DFT (r2SCAN) predicts that cesium chlorate (#160) has a m*$_{DOS}$ (electrons) of 2.5 m0, a N$_{c}$ at 300 K of 1e+20 cm⁻³, an energy separation to the next conduction band of 0.00 eV, a m$_{h}$* of 4.1 m0, a m*$_{DOS}$,h of 4.3 m0 and a N$_{V}$ (300 K) of 2.3e+20 cm⁻³.
r2SCAN+rVV10 gives ThRb$_2$Br$_2$Cl$_4$ (I4/mmm) a m*$_{DOS}$ (electrons) of 8.7 m0, a N$_{c}$ at 300 K of 6.5e+20 cm⁻³, an energy separation to the next conduction band of 0.20 eV, a m$_{h}$* of 2.2 m0, a m*$_{DOS}$,h of 5.4 m0 and a N$_{V}$ (300 K) of 3.1e+20 cm⁻³.
DFT (r2SCAN) gives iron trigallide (#136) a m*$_{DOS}$ (electrons) of 1.9 m0, a N$_{c}$ at 300 K of 6.4e+19 cm⁻³, an energy separation to the next conduction band of 0.00 eV, a m$_{h}$* of 1.6 m0, a m*$_{DOS}$,h of 4.2 m0 and a N$_{V}$ (300 K) of 2.2e+20 cm⁻³.
r2SCAN+U gives MgFeCrO$_{4}$ (#91) a m*$_{DOS}$ (electrons) of 7.0 m0, a N$_{c}$ at 300 K of 4.6e+20 cm⁻³, a spacing of the two lowest conduction bands in the spin channel of the CBM of 0.00 eV, an energy of the opposite-spin conduction band minimum above the CBM of 1.70 eV, a m$_{h}$* of 3.4 m0 and a m*$_{DOS}$,h of 2.6 m0.
r2SCAN+rVV10 gives K$_{6}$GeBr$_{8}$ (#148) a m*$_{DOS}$ (electrons) of 5.5 m0, a N$_{c}$ at 300 K of 3.2e+20 cm⁻³, an energy separation to the next conduction band of 0.04 eV, a m$_{h}$* of 15 m0, a m*$_{DOS}$,h of 7.6 m0 and a N$_{V}$ (300 K) of 5.3e+20 cm⁻³.
r2SCAN+rVV10 predicts that C18H13Br (P-1) has a m*$_{DOS}$ (electrons) of 4.3 m0, a N$_{c}$ at 300 K of 2.2e+20 cm⁻³, an energy separation to the next conduction band of 0.09 eV, a m$_{h}$* of 3.9 m0, a m*$_{DOS}$,h of 4.2 m0 and a N$_{V}$ (300 K) of 2.1e+20 cm⁻³.
r2SCAN+U gives Fr$_{2}$Cu$_{3}$NiF$_{10}$ (#2) a m*$_{DOS}$ (electrons) of 4.9 m0, a N$_{c}$ at 300 K of 2.7e+20 cm⁻³, a spacing of the two lowest conduction bands in the spin channel of the CBM of 0.12 eV, an energy of the opposite-spin conduction band minimum above the CBM of 2.55 eV, a m$_{h}$* of 11 m0 and a m*$_{DOS}$,h of 7.8 m0.
r2SCAN+rVV10 predicts that Cs$_{3}$NdPm$_{2}$S$_{6}$ (#12) has a m*$_{DOS}$ (electrons) of 1.2 m0, a N$_{c}$ at 300 K of 3.3e+19 cm⁻³, an energy separation to the next conduction band of 0.53 eV, a m$_{h}$* of 1.1 m0, a m*$_{DOS}$,h of 2.0 m0 and a N$_{V}$ (300 K) of 6.9e+19 cm⁻³.
DFT (r2SCAN) gives Sr2CmNbO6 (P21/c) a m*$_{DOS}$ (electrons) of 1.1 m0, a N$_{c}$ at 300 K of 2.9e+19 cm⁻³, a spacing of the two lowest conduction bands in the spin channel of the CBM of 0.08 eV, a m$_{h}$* of 9.9 m0, a m*$_{DOS}$,h of 8.0 m0 and a N$_{V}$ (300 K) of 5.6e+20 cm⁻³.
DFT (r2SCAN) predicts that pyrochlore scandium disilicate has a m*$_{DOS}$ (electrons) of 13 m0, a N$_{c}$ at 300 K of 1.1e+21 cm⁻³, an energy separation to the next conduction band of 0.00 eV, a m$_{h}$* of 2.2 m0, a m*$_{DOS}$,h of 10 m0 and a N$_{V}$ (300 K) of 8e+20 cm⁻³.
r2SCAN+rVV10 gives C$_{4}$H$_{12}$AlN (#14) a m*$_{DOS}$ (electrons) of 4.4 m0, a N$_{c}$ at 300 K of 2.3e+20 cm⁻³, an energy separation to the next conduction band of 0.00 eV, a m$_{h}$* of 2.4 m0, a m*$_{DOS}$,h of 4.7 m0 and a N$_{V}$ (300 K) of 2.5e+20 cm⁻³.
r2SCAN+rVV10 gives C$_{10}$H$_{12}$O$_{4}$S (#4) a m*$_{DOS}$ (electrons) of 9.2 m0, a N$_{c}$ at 300 K of 7e+20 cm⁻³, an energy separation to the next conduction band of 0.00 eV, a m$_{h}$* of 4.7 m0, a m*$_{DOS}$,h of 10 m0 and a N$_{V}$ (300 K) of 8e+20 cm⁻³.
r2SCAN+rVV10 predicts that RbScSe$_{4}$ (#125) has a m*$_{DOS}$ (electrons) of 2.7 m0, a N$_{c}$ at 300 K of 1.1e+20 cm⁻³, an energy separation to the next conduction band of 0.25 eV, a m$_{h}$* of 0.44 m0, a m*$_{DOS}$,h of 1.1 m0 and a N$_{V}$ (300 K) of 2.9e+19 cm⁻³.
r2SCAN+rVV10 gives Ba$_{4}$Sb$_{2}$O (#107) a m*$_{DOS}$ (electrons) of 0.30 m0, a N$_{c}$ at 300 K of 4.1e+18 cm⁻³, an energy separation to the next conduction band of 0.35 eV, a m$_{h}$* of 0.36 m0, a m*$_{DOS}$,h of 0.90 m0 and a N$_{V}$ (300 K) of 2.2e+19 cm⁻³.
DFT (r2SCAN) predicts that Ra$_{2}$PdO$_{3}$ (#71) has a m*$_{DOS}$ (electrons) of 1.0 m0, a N$_{c}$ at 300 K of 2.6e+19 cm⁻³, an energy separation to the next conduction band of 2.53 eV, a m$_{h}$* of 1.8 m0, a m*$_{DOS}$,h of 3.7 m0 and a N$_{V}$ (300 K) of 1.8e+20 cm⁻³.
r2SCAN+rVV10 predicts that Rb$_{2}$Mg$_{2}$S$_{3}$ (#12) has a m*$_{DOS}$ (electrons) of 0.33 m0, a N$_{c}$ at 300 K of 4.8e+18 cm⁻³, an energy separation to the next conduction band of 1.44 eV, a m$_{h}$* of 2.1 m0, a m*$_{DOS}$,h of 4.1 m0 and a N$_{V}$ (300 K) of 2.1e+20 cm⁻³.